Simulation summary

* AgCu2Se2 (space group P-3m1): r2SCAN+rVV10 volume-normalized absorption cross section of a small nanosphere in water (400–700 nm) 6.9 μm²/μm³, volume-normalized absorption cross section of a small nanosphere in water (700–1350 nm) 20 μm²/μm³
* Al3 Mg3 Sc2 (space group Pm): DFT-r2SCAN volume-normalized absorption cross section of a small nanosphere in water (400–700 nm) 15 μm²/μm³, volume-normalized absorption cross section of a small nanosphere in water (700–1350 nm) 4.7 μm²/μm³
* Bi1 In2 Sc5 (space group I4/mcm): DFT-r2SCAN volume-normalized absorption cross section of a small nanosphere in water (400–700 nm) 18 μm²/μm³, volume-normalized absorption cross section of a small nanosphere in water (700–1350 nm) 5.6 μm²/μm³
* Hf1 Zr2 (space group Cmcm): DFT-r2SCAN volume-normalized absorption cross section of a small nanosphere in water (400–700 nm) 11 μm²/μm³, volume-normalized absorption cross section of a small nanosphere in water (700–1350 nm) 3.8 μm²/μm³
* Ta6NiSn2 (space group P-62m): DFT-r2SCAN volume-normalized absorption cross section of a small nanosphere in water (400–700 nm) 12 μm²/μm³, volume-normalized absorption cross section of a small nanosphere in water (700–1350 nm) 3.9 μm²/μm³
* Ag1 Ba2 Ga1 Zn6 (space group C2/m): DFT-r2SCAN volume-normalized absorption cross section of a small nanosphere in water (400–700 nm) 18 μm²/μm³, volume-normalized absorption cross section of a small nanosphere in water (700–1350 nm) 5.0 μm²/μm³
* CaPt3As (space group I4mm): DFT-r2SCAN volume-normalized absorption cross section of a small nanosphere in water (400–700 nm) 16 μm²/μm³, volume-normalized absorption cross section of a small nanosphere in water (700–1350 nm) 5.1 μm²/μm³
* Ge2 Sn1 Sr2 (space group P4/mbm): DFT-r2SCAN volume-normalized absorption cross section of a small nanosphere in water (400–700 nm) 17 μm²/μm³, volume-normalized absorption cross section of a small nanosphere in water (700–1350 nm) 8.1 μm²/μm³
* Hf1 Ru2 Zr1 (space group P4/mmm): DFT-r2SCAN volume-normalized absorption cross section of a small nanosphere in water (400–700 nm) 10 μm²/μm³, volume-normalized absorption cross section of a small nanosphere in water (700–1350 nm) 4.7 μm²/μm³
* Ba1 La1 Pd1 Sr2 (space group P4/mmm): DFT-r2SCAN volume-normalized absorption cross section of a small nanosphere in water (400–700 nm) 40 μm²/μm³, volume-normalized absorption cross section of a small nanosphere in water (700–1350 nm) 8.4 μm²/μm³
* Au1 S3 Se2 Y6 (space group C2/m): DFT-r2SCAN volume-normalized absorption cross section of a small nanosphere in water (400–700 nm) 38 μm²/μm³, volume-normalized absorption cross section of a small nanosphere in water (700–1350 nm) 6.6 μm²/μm³
* Pd6 Pt2 Sn1 (space group C2/m): DFT-r2SCAN volume-normalized absorption cross section of a small nanosphere in water (400–700 nm) 17 μm²/μm³, volume-normalized absorption cross section of a small nanosphere in water (700–1350 nm) 3.6 μm²/μm³
* Au2 Pd1 Sn4 (space group C2/m): DFT-r2SCAN volume-normalized absorption cross section of a small nanosphere in water (400–700 nm) 11 μm²/μm³, volume-normalized absorption cross section of a small nanosphere in water (700–1350 nm) 3.1 μm²/μm³
* Ag1 Pd2 Tl1 (space group P4/mmm): DFT-r2SCAN volume-normalized absorption cross section of a small nanosphere in water (400–700 nm) 20 μm²/μm³, volume-normalized absorption cross section of a small nanosphere in water (700–1350 nm) 4.2 μm²/μm³
* PdGe2 (space group Cmce): DFT-r2SCAN volume-normalized absorption cross section of a small nanosphere in water (400–700 nm) 11 μm²/μm³, volume-normalized absorption cross section of a small nanosphere in water (700–1350 nm) 4.4 μm²/μm³
* As2 Au1 Ba1 (space group Cmcm): r2SCAN+rVV10 volume-normalized absorption cross section of a small nanosphere in water (400–700 nm) 19 μm²/μm³, volume-normalized absorption cross section of a small nanosphere in water (700–1350 nm) 8.2 μm²/μm³
* Cs2 Pd2 Te4 Th1 (space group C2/m): r2SCAN+rVV10 volume-normalized absorption cross section of a small nanosphere in water (400–700 nm) 11 μm²/μm³, volume-normalized absorption cross section of a small nanosphere in water (700–1350 nm) 5.2 μm²/μm³
* Ba2 Ga3 Pt4 Si1 (space group P$\bar{4}$m2): DFT-r2SCAN volume-normalized absorption cross section of a small nanosphere in water (400–700 nm) 26 μm²/μm³, volume-normalized absorption cross section of a small nanosphere in water (700–1350 nm) 5.1 μm²/μm³
* As3 Ga1 Ir4 La2 (space group P$\bar{4}$m2): DFT-r2SCAN volume-normalized absorption cross section of a small nanosphere in water (400–700 nm) 14 μm²/μm³, volume-normalized absorption cross section of a small nanosphere in water (700–1350 nm) 6.4 μm²/μm³
* SrCa3Au (space group P21/m): DFT-r2SCAN volume-normalized absorption cross section of a small nanosphere in water (400–700 nm) 67 μm²/μm³, volume-normalized absorption cross section of a small nanosphere in water (700–1350 nm) 6.7 μm²/μm³
* Ca3 Mg9 Zn2 (space group Immm): DFT-r2SCAN volume-normalized absorption cross section of a small nanosphere in water (400–700 nm) 20 μm²/μm³, volume-normalized absorption cross section of a small nanosphere in water (700–1350 nm) 2.7 μm²/μm³
* Cr2 Mn1 Ni9 (space group P4/mmm): DFT-r2SCAN volume-normalized absorption cross section of a small nanosphere in water (400–700 nm) 10 μm²/μm³, volume-normalized absorption cross section of a small nanosphere in water (700–1350 nm) 4.8 μm²/μm³
* Ag5 Ca1 La4 (space group P4/mmm): DFT-r2SCAN volume-normalized absorption cross section of a small nanosphere in water (400–700 nm) 29 μm²/μm³, volume-normalized absorption cross section of a small nanosphere in water (700–1350 nm) 7.6 μm²/μm³
* La2 Mg2 Ru1 (space group C2/c): DFT-r2SCAN volume-normalized absorption cross section of a small nanosphere in water (400–700 nm) 17 μm²/μm³, volume-normalized absorption cross section of a small nanosphere in water (700–1350 nm) 6.2 μm²/μm³
* Ca4YPt5 (space group P4/mmm): DFT-r2SCAN volume-normalized absorption cross section of a small nanosphere in water (400–700 nm) 30 μm²/μm³, volume-normalized absorption cross section of a small nanosphere in water (700–1350 nm) 3.4 μm²/μm³